Simulation summary

crystal; symmetry; case; method; remark; calculated band gap [eV]
Cs2KAmBr6; Fm-3m; -; HSE; -; 2.66
BiCa₂F; No. 14; -; G0W0 with spin-orbit coupling; -; 1.56
Ag5Sn; Cmmm; (100) surface, 8.4 Å film; HSE12; -; 0.00
VCuCsCl₆; No. 5; -; HSE; -; 2.55
MoPt2Ni; P4/mmm; -; r²SCAN; -; 0.00
ScPdNi4; F-43m; -; r2SCAN+rVV10; -; 0.00
Cd₄TeSe₃; No. 215; -; GW (G0W0@r2SCAN); -; 1.59
CaPbTe2; P4/mmm; -; optB88-vdW; -; 1.15
Nb₉Ta₇; No. 221; -; r²SCAN; -; 0.00
Ba2LaTaO6; R-3; -1% biaxial strain in the (0001) plane; HSEsol; -; 5.14
K3Tb2TmSe6; C2/m; -; HSE; 4f levels left out; 2.71
Nb₄InO₅F; No. 123; -; HSE; -; 0.00